Simulation summary

compound; symmetry; case; method; remark; result; experimental value
hawleyite (CdS); -; +0.75% [110]/[001] shear strain; LDA (VWN); -; directionally averaged hole effective mass (harmonic mean) 0.234 m_0; unstrained CdS (phase not stated): hole mass 0.8 m_e (weighted average)
CrMgF5; C2/c, monoclinic; -; DFT-PBEsol; -; "directionally averaged hole effective mass (harmonic mean) 4.701 m_0; largest on-site spin moment 2.790 μ_B"; -
KC2S2; I4/mmm; -; DFT-r2SCAN; -; directionally averaged hole effective mass (harmonic mean) 1.132 m_0; -
IrTiLiSi; F-43m, cubic; -; TPSS; -; directionally averaged hole effective mass (harmonic mean) 0.833 m_0; -
Pt2TiS2Se4; Cm, monoclinic; -; r2SCAN+rVV10; -; directionally averaged hole effective mass (harmonic mean) 0.651 m_0; -
K2Na2Ag2SbBi; Pm, monoclinic; -; DFT-PBEsol; -; "directionally averaged hole effective mass (harmonic mean) 0.579 m_0; Hill shear modulus 9.15 GPa; E_VRH 24.01 GPa; maximum phonon frequency at Γ (simulation cell) 191.4 1/cm; mixing enthalpy with respect to Amm2 Na4Ag2SbBi and Amm2 K4Ag2SbBi 24.72 meV/atom; Poisson's ratio ν_H in the Hill approximation 0.312"; -
PTlF6; R-3, rhombohedral; -; optB88-vdW; -; directionally averaged hole effective mass (harmonic mean) 4.103 m_0; -
ScGa2AlN4; P-4m2; -; optB88-vdW; -; "directionally averaged hole effective mass (harmonic mean) 0.907 m_0; Hill shear modulus 71.88 GPa; E_VRH 188.8 GPa; C11 319.3 GPa; C12 52.81 GPa"; -
Al2B2PAs3; Cm; -; DFT-r2SCAN; -; directionally averaged hole effective mass (harmonic mean) 0.297 m_0; -
MgBaCO3F2; P63/m, hexagonal; -; DFT-PBEsol; doubtful; directionally averaged hole effective mass (harmonic mean) 5.230 m_0; -
GeSn5N8; F-43m, cubic; -; DFT-PBEsol; doubtful; directionally averaged hole effective mass (harmonic mean) 0.750 m_0; -
MgGeSb2; I-42d, tetragonal; -; DFT-r2SCAN; -; directionally averaged hole effective mass (harmonic mean) 0.123 m_0; -
Al4SbAs3; Amm2, orthorhombic; -; PBEsol+D3(BJ); -; directionally averaged hole effective mass (harmonic mean) 0.220 m_0; -
SnLu2CaO6; R3, rhombohedral; -; r2SCAN+D3(BJ); doubtful; directionally averaged hole effective mass (harmonic mean) 4.363 m_0; -
Ga5Sb2AsSe3; Pmm2, orthorhombic; -; DFT-PBEsol; doubtful: the gap is so narrow that the bands may be inverted; directionally averaged hole effective mass (harmonic mean) 0.217 m_0; -
CdMg2I6; C2/m, monoclinic; external pressure of 2 GPa; HSE06+D3; doubtful; directionally averaged hole effective mass (harmonic mean) 0.825 m_0; -
TaLaBa2O6; R-3, rhombohedral; uniaxial strain ∥ [1-100]: +1.5%; AM05; doubtful; directionally averaged hole effective mass (harmonic mean) 1.647 m_0; -
urea phase IV (CH4N2O); -; external pressure of 1 GPa; DFT (LDA); -; directionally averaged hole effective mass (harmonic mean) 2.579 m_0; -
Al2CaTe4; Cccm, orthorhombic; -; AM05; doubtful; directionally averaged hole effective mass (harmonic mean) 0.475 m_0; -
B8 BaO; -; external pressure of 12 GPa; DFT-PBEsol; doubtful: two programs disagree under PBEsol; directionally averaged hole effective mass (harmonic mean) 1.012 m_0; -
NbScO4; Cmmm, orthorhombic; +1.6% strain along [100], no Poisson relaxation; DFT (LDA); -; "directionally averaged hole effective mass (harmonic mean) 2.014 m_0; energy difference ΔE with respect to the unstrained lattice 4.542 meV/atom; longitudinal stress in uniaxial tension (+) or compression (−) 7.702 GPa"; -
CH3Cl3Sn; Pnma, orthorhombic; external pressure of 2 GPa; r2SCAN+D3(BJ); doubtful; directionally averaged hole effective mass (harmonic mean) 1.208 m_0; -
Y2NbVO8; I-4; -; DFT-r2SCAN; doubtful; directionally averaged hole effective mass (harmonic mean) 2.779 m_0; -
CaBeZn2S4; P3m1; -; DFT (LDA); -; directionally averaged hole effective mass (harmonic mean) 0.698 m_0; -
Ca4SiGe; R-3m, rhombohedral; -; HLE17; doubtful; directionally averaged hole effective mass (harmonic mean) 0.832 m_0; -
Mg2PbSnSe2Te2; P3m1, trigonal; under biaxial strain of -2% in the (0001) plane; DFT-PBEsol; -; "directionally averaged hole effective mass (harmonic mean) 0.524 m_0; optical transition energy (median) 3.586 eV; energy difference ΔE with respect to the unstrained lattice 5.525 meV/atom; ⟨σ_∥⟩ (tension positive) -1.371 GPa"; -
NaNbTe2; P-6m2; -; LAK; doubtful; directionally averaged hole effective mass (harmonic mean) 0.910 m_0; -
MgZn6S6Se; R3m; -; SG4; -; directionally averaged hole effective mass (harmonic mean) 0.419 m_0; -
ZnTe; P6422, hexagonal; external pressure of 2 GPa; TASK; -; directionally averaged hole effective mass (harmonic mean) 0.320 m_0; ZnTe (zincblende, F-43m) at ambient pressure: hole mass 0.65 m_e
WLa2O6; Pmn21, orthorhombic; under biaxial strain of -2.25% in the (001) plane; DFT-r2SCAN; doubtful; directionally averaged hole effective mass (harmonic mean) 2.387 m_0; -
Bi2Au3NaKCs; R3m, rhombohedral; -; DFT-r2SCAN; -; "directionally averaged hole effective mass (harmonic mean) 0.250 m_0; maximum phonon frequency at Γ (simulation cell) 160.1 1/cm; mixing enthalpy with respect to R-3m CsNa2Au3Bi2 and R-3m CsK2Au3Bi2 11.52 meV/atom"; -
InSeBr; P21/m, monoclinic; -; rev-vdW-DF2; -; "directionally averaged hole effective mass (harmonic mean) 1.089 m_0; Hill shear modulus 8.89 GPa; E_VRH 23.60 GPa; relative energy vs. the P63mc polymorph 6.03 meV/atom; Poisson's ratio ν_H in the Hill approximation 0.328"; -